Calculated properties

| Formula | Space group | Functional | Volume of the unit cell (14 atoms) [Å³] | Volume per atom [Å³] |
|---|---|---|---|---|
| Cs2MgI3Br | Immm | r²SCAN+rVV10 | 588.7 | 42.05 |